Compound & Symmetry & System & Functional & Result \\
\hline
orthorhombic WPt$_{2}$Co & No. 63 & at 2 GPa & DFT (PBEsol) & longest distance from W to its first shell of neighbours 2.797 Å; change in volume -0.646 % \\
orthorhombic Y$_{7}$Ga$_{2}$Te$_{2}$ & No. 44 & - & r2SCAN meta-GGA & net moment 0.00 μB per atom \\